formula & space group & functional & result \\
\hline
ordered Mg₀.₇₅Zn₀.₂₅O & Pm3̄m & a fit to the RPA's screening (on r2SCAN's bands) & range-separation parameter of the model dielectric function 1.46 Å⁻¹ \\
Li₃Cl₂At & Imm2 & DFT-r2SCAN & atomic volume 24.9 Å³ per atom \\
film of BaSe₃(001) [P4̄2₁m] on Y₂Ti₂O₇(100) [Fd3̄m] & - & r2SCAN+rVV10 with HSE06 band edges & valence band offset Ev(film) − Ev(substrate) 2.20 eV; conduction band offset Ec(film) − Ec(substrate) -0.45 eV \\
RbTmS₂ & R3̄m & r2SCAN+rVV10 & ΔE(VB1–VB2) 0.00 eV \\